DFT results

Sr4SbAsO (I4mm) | r2SCAN+rVV10 | effective mass of electrons: 0.29 m0
Ba4Cr2WMoO12 (R-3m) | r2SCAN+U | effective mass of electrons: 1.80 m0